DFT results

Magnéli phase V5O9 (P-1), (001) slab, outermost layer O, subsurface V2O and O
functional: r2SCAN
isotropic surface stress f (tensile positive): 1.3 N/m

tetragonal EuCuOSe (P4/nmm), (100) slab, outermost layer EuCuOSe, subsurface EuCuOSe
functional: r2SCAN
isotropic surface stress f (tensile positive): 0.2 N/m